Calculated properties

Compound	Symmetry	System	Functional	Remark	Result
β-(InxGa1−x)2O3 (x = 0.125)/β-Ga2O3 on a (001) β-Al0.75In0.5Ga0.75O3 substrate	-	-	a dielectric-dependent hybrid+SOC	-	electron barrier from the first layer into the second 0.106 eV; theoretical first layer's gap 4.74 eV; theoretical second layer's gap 4.80 eV
Ca4Mn2O7	Cmce	(001) surface, ending in O over Ca2MnO2, from the bulk band edges	HSE06 hybrid DFT	-	surface ionization energy 5.5 eV
Sn3O4	P21/c	p-type conduction	HSE06+SOC	-	Seebeck coefficient at 600 K (doping 1e+18 per cm³) 731 μV/K; Seebeck coefficient at 600 K (doping 1e+19 per cm³) 532 μV/K; Seebeck coefficient at 600 K (doping 1e+20 per cm³) 334 μV/K; Seebeck coefficient at 600 K (doping 1e+21 per cm³) 140 μV/K
Cs4PrAc3O8	R-3m	-	r2SCAN meta-GGA	-	mean electron mass 0.58 m_e
Na3Li2AgCl6	C2/m	-	r2SCAN meta-GGA	-	electrons per atom (filled shells, Ag 4d) 9.9; band centre from the valence band top (filled shells, Ag 4d) -1.47 eV; electrons per atom (filled shells, Cl 3p) 5.7; band centre from the valence band top (filled shells, Cl 3p) -2.41 eV
C10H8Cl2CuI2N2	P-1	+1.5% [100] uniaxial strain, lateral dimensions fixed	optB88-vdW	-	net moment 0.0 μB/atom
V5Mn4Pd	P4/mmm	-	r2SCAN meta-GGA	-	field gradient Vzz (Pd) 0.96 ×10²¹ V/m²; field gradient's asymmetry (Pd) 0.00; quadrupole coupling size (Pd) 15.4 MHz; highest NQR line (Pd) 4.61 MHz
RuRh2Pt2	Immm	-	r2SCAN meta-GGA	-	states at the Fermi level per eV per atom of its element (Ru 4d) 1.24; states at the Fermi level per eV per atom of its element (Rh 4d) 1.27; states at the Fermi level per eV per atom of its element (Pt 5d) 1.01
Sc3ZrRu4	R-3m	-	r2SCAN meta-GGA	-	volume 17 Å³/atom
cubic antiperovskite Rb3AuO	-	-	optB88-vdW	-	theoretical gap between filled and empty levels 0.052 eV
Y6GaSn2	P-62m	-	r2SCAN meta-GGA	metallic, and in good metals electrons carry most of the heat	bulk over shear modulus 1.52; longitudinal sound speed 4.60 km/s; transverse sound speed 2.72 km/s; mean sound speed 3.02 km/s; Debye temperature 294 K; minimum lattice thermal conductivity 0.60 W/(m K)
Y4CoGa	C2/c	-	r2SCAN meta-GGA	-	field gradient Vzz (Co) -1.93 ×10²¹ V/m²; field gradient's asymmetry (Co) 0.77; quadrupole coupling size (Co) 19.6 MHz; highest NQR line (Co) 3.94 MHz; field gradient Vzz (Ga) 7.06 ×10²¹ V/m²; field gradient's asymmetry (Ga) 0.17
La6CoRu2Au	R3	-	r2SCAN meta-GGA	-	electrons per atom (filled shells, Ru 4d) 7.5; band centre from the Fermi level (filled shells, Ru 4d) -1.85 eV; electrons per atom (filled shells, Au 5d) 9.5; band centre from the Fermi level (filled shells, Au 5d) -5.28 eV
ScTaS4	P2/m	-	HSE06 hybrid DFT	-	theoretical layer band gap 0.84 eV
Zr2NiRuBi2	I-42d	-	r2SCAN meta-GGA	-	nearest neighbours (Ni–Bi) 2.71 Å; nearest neighbours (Zr–Ru) 2.73 Å
ScHfPt4Ga2	P-6m2	-	r2SCAN meta-GGA	-	electrons per atom (filled shells, Ga 4s) 1.2; band centre from the Fermi level (filled shells, Ga 4s) -7.20 eV; electrons per atom (filled shells, Ga 4p) 2.4; band centre from the Fermi level (filled shells, Ga 4p) -3.78 eV
Ti7W6O30	P3	-	r2SCAN meta-GGA	-	bulk modulus 91 GPa
NiP3O9	P-1	-	r2SCAN+U shifted to the HSE06 gap	-	onset of direct absorption at 10 per μm 1.60 eV; efficiency of an ideal solar cell 0.5 μm thick by direct absorption 30.5 %
Hg3BeSe4	I-42m	-	HSE06+SOC	-	undoped conductivity over relaxation time (a, 600 K) 0.0032 ×10¹⁸ per Ω m s; undoped conductivity over relaxation time (a, 900 K) 0.062 ×10¹⁸ per Ω m s; undoped conductivity over relaxation time (c, 600 K) 0.0026 ×10¹⁸ per Ω m s; undoped conductivity over relaxation time (c, 900 K) 0.053 ×10¹⁸ per Ω m s
C4H2CoN2O5S	P21	-	r2SCAN+rVV10	-	mean Bader basin volume (Co) 9.1 Å³; mean Bader basin volume (C) 6.6 Å³; mean Bader basin volume (O) 15.6 Å³; mean Bader basin volume (N) 13.0 Å³; mean Bader basin volume (H) 1.5 Å³; mean Bader basin volume (S) 18.7 Å³
In4S2Se3Te	Pm	-	PET-MAD-S 1.6+D3(BJ) (machine-learned potential)	without LO-TO splitting	top optical phonon 303 cm-1
LaSc5Rh4	P4/mmm	-	r2SCAN meta-GGA	-	interband ε2 (3 eV) 7.2; interband ε2 (5 eV) 11
Ni4PtAl5	P4/mmm	-	WC	-	theoretical band gap 0.0 eV
IrPdIn2	Fm-3m	-	r2SCAN meta-GGA	-	states at Fermi level with spin-orbit coupling 0.48 per eV per atom